Computed values

| Formula | Space group | Case | Theory | Remark | Result |
|---|---|---|---|---|---|
| Zr3IrNi2Zn3 | P-62m, hexagonal | - | WC | - | calculated E_gap 0.00 eV |
| AuNi3 | Pm-3m, cubic | - | hybrid DFT (HSE06) | - | lowest Γ-point phonon frequency excluding acoustic modes (imaginary reported as negative) 141.8 cm^-1 |
| Al2PI2Br | I-42d, tetragonal | Te_{I} | r2SCAN, against HSE06's band edges | - | position of the defect's donor level below E_CBM 2.90 eV; acceptor ionization energy 1.26 eV; ionization energy of the deepest defect level, measured from the nearer band edge 1.26 eV; acceptor PL peak energy 1.49 eV; classical capture barrier 1.22 eV |
| ordered MgGeP1.5As0.5 | Pm, monoclinic | - | hybrid DFT (HSE06) | - | E_form -0.29 eV per atom |
| B1 DyAs | - | holes | hybrid DFT (HSE06) | - | maximum power factor divided by relaxation time at 300 K 1.9 ×10¹⁰ W/(m K² s); maximum power factor divided by relaxation time at 600 K 5.8 ×10¹⁰ W/(m K² s); maximum power factor divided by relaxation time at 900 K 10 ×10¹⁰ W/(m K² s) |
| CsPrS2 | R-3m | Ho on Pr's site | hybrid DFT (HSE06) | 4f levels left out | (0/2+) defect level above the top of the valence band 0.32 eV; (0/2+) defect level below the bottom of the conduction band 2.69 eV |
| Ti2O2(PO4) | C2/m, monoclinic | - | r2SCAN+U | - | principal EFG component Vzz at the P site 1.41 ×10²¹ V/m²; asymmetry parameter η of the P EFG tensor 0.40 |
| C9H7AgBF4N7 | P21/m, monoclinic | - | r2SCAN+rVV10 | - | Ag 4d electron count per atom (filled states) 9.9; centroid of the occupied Ag 4d PDOS (E_VBM = 0) -1.97 eV; B 2p electron count per atom (filled states) 0.8; centroid of the occupied B 2p PDOS (E_VBM = 0) -7.21 eV; C 2p electron count per atom (filled states) 2.5; centroid of the occupied C 2p PDOS (E_VBM = 0) -6.11 eV |